| formula | symmetry | method | result |
|---|---|---|---|
| LaHfNbN3 | P21/m | r2SCAN meta-GGA | elastic constant (C44) 140 GPa; elastic constant (C55) 86.2 GPa; elastic constant (C66) 112 GPa; elastic constant (C15) 13.3 GPa; elastic constant (C25) -14.1 GPa; elastic constant (C35) 4.3 GPa |
| AgCu<sub>2</sub>YP<sub>2</sub> | P-3m1 | r2SCAN meta-GGA | elastic constant (C11) 223 GPa; elastic constant (C12) 78.7 GPa; elastic constant (C13) 64.4 GPa; elastic constant (C33) 111 GPa; elastic constant (C44) 32.4 GPa; elastic constant (C14) 21.3 GPa |
| ErIrSi | Pnma | r2SCAN meta-GGA | elastic constant (C44) 114 GPa; elastic constant (C55) 93.9 GPa; elastic constant (C66) 96.9 GPa |
| Rb2TiSe2S | P-1 | r2SCAN+rVV10 | elastic constant (C44) 12.0 GPa; elastic constant (C55) 5.3 GPa; elastic constant (C66) 3.5 GPa; elastic constant (C14) 0.8 GPa; elastic constant (C15) -0.2 GPa; elastic constant (C16) -0.2 GPa |
| Cd<sub>2</sub>GeSiP<sub>4</sub> | I-4 | r2SCAN meta-GGA | elastic constant (C16) 0.6 GPa |
| Ge2SiAs3 | C2/m | r2SCAN+rVV10 | elastic constant (C46) 17.4 GPa |
| CuMgCa | Cmcm | r2SCAN meta-GGA | elastic constant (C11) 68.4 GPa; elastic constant (C12) 33.3 GPa; elastic constant (C13) 38.7 GPa; elastic constant (C22) 67.6 GPa; elastic constant (C23) 19.9 GPa; elastic constant (C33) 68.4 GPa |
| Hf3Ti2In4 | C2/m | r2SCAN meta-GGA | elastic constant (C46) -10.1 GPa |
| NpH<sub>3</sub>CPO<sub>5</sub> | P-1 | r2SCAN+rVV10 | elastic constant (C44) 17.5 GPa; elastic constant (C55) 12.0 GPa; elastic constant (C66) 9.9 GPa; elastic constant (C14) -3.1 GPa; elastic constant (C15) -1.0 GPa; elastic constant (C16) 4.7 GPa |
| Nb<sub>2</sub>Ca<sub>2</sub>O<sub>7</sub> | Cmc2<sub>1</sub> | r2SCAN meta-GGA | elastic constant (C11) 292 GPa; elastic constant (C12) 64.6 GPa; elastic constant (C13) 117 GPa; elastic constant (C22) 148 GPa; elastic constant (C23) 57.7 GPa; elastic constant (C33) 194 GPa |
| ZrCo<sub>2</sub>Ge<sub>4</sub>O<sub>12</sub> | P4/nbm | r2SCAN+U | elastic constant (C11) 230 GPa; elastic constant (C12) 119 GPa; elastic constant (C13) 101 GPa; elastic constant (C33) 240 GPa; elastic constant (C44) 63.4 GPa; elastic constant (C66) 63.6 GPa |
| ZnAu<sub>3</sub>Cu<sub>4</sub> | Immm | r2SCAN meta-GGA | elastic constant (C11) 173 GPa; elastic constant (C12) 140 GPa; elastic constant (C13) 134 GPa; elastic constant (C22) 200 GPa; elastic constant (C23) 131 GPa; elastic constant (C33) 192 GPa |
| SnAl<sub>2</sub>Ba<sub>3</sub>Si | Imm2 | r2SCAN meta-GGA | elastic constant (C11) 84.7 GPa; elastic constant (C12) 15.4 GPa; elastic constant (C13) 17.8 GPa; elastic constant (C22) 62.7 GPa; elastic constant (C23) 21.2 GPa; elastic constant (C33) 62.4 GPa |
| Cr4OF11 | P2 | r2SCAN+U | elastic constant (C46) 4.8 GPa |
| Al<sub>3</sub>Rh<sub>4</sub>Ti | P4/mmm | r2SCAN meta-GGA | elastic constant (C11) 338 GPa; elastic constant (C12) 114 GPa; elastic constant (C13) 183 GPa; elastic constant (C33) 283 GPa; elastic constant (C44) 111 GPa; elastic constant (C66) 33.1 GPa |
| GaZn<sub>2</sub>Cu<sub>5</sub> | I4/mmm | r2SCAN meta-GGA | elastic constant (C11) 177 GPa; elastic constant (C12) 111 GPa; elastic constant (C13) 136 GPa; elastic constant (C33) 154 GPa; elastic constant (C44) 89.5 GPa; elastic constant (C66) 67.8 GPa |
| Cd<sub>2</sub>Ge<sub>3</sub>O<sub>8</sub> | C2/m | r2SCAN meta-GGA | elastic constant (C44) 83.0 GPa; elastic constant (C55) 58.0 GPa; elastic constant (C66) 26.3 GPa; elastic constant (C15) 8.9 GPa; elastic constant (C25) -5.0 GPa; elastic constant (C35) -47.9 GPa |
| V<sub>2</sub>Sn<sub>2</sub>TiS<sub>6</sub> | C2/m | r2SCAN meta-GGA | elastic constant (C44) 18.1 GPa; elastic constant (C55) 21.0 GPa; elastic constant (C66) 35.3 GPa; elastic constant (C15) 0.8 GPa; elastic constant (C25) -1.9 GPa; elastic constant (C35) -1.2 GPa |
| Zn3AsP | P21/m | r2SCAN meta-GGA | elastic constant (C46) 11.7 GPa |
| VBO<sub>3</sub> | P2<sub>1</sub>/m | r2SCAN+U | elastic constant (C46) 0.4 GPa |
| Nb<sub>2</sub>Ti<sub>3</sub>Cr<sub>3</sub>O<sub>16</sub> | P1 | r2SCAN+U | elastic constant (C44) 42.6 GPa; elastic constant (C55) 43.0 GPa; elastic constant (C66) 84.4 GPa; elastic constant (C14) -1.9 GPa; elastic constant (C15) -0.2 GPa; elastic constant (C16) -6.4 GPa |
| Mo<sub>2</sub>Nb<sub>2</sub>Ti<sub>5</sub> | C2/m | r2SCAN meta-GGA | elastic constant (C46) 1.6 GPa |
| YBi3Cr4O12 | Pm | r2SCAN+U | elastic constant (C46) -0.2 GPa |
| La4CoInSb | Cmcm | r2SCAN meta-GGA | elastic constant (C11) 92.1 GPa; elastic constant (C12) 29.1 GPa; elastic constant (C13) 35.0 GPa; elastic constant (C22) 96.1 GPa; elastic constant (C23) 28.9 GPa; elastic constant (C33) 91.6 GPa |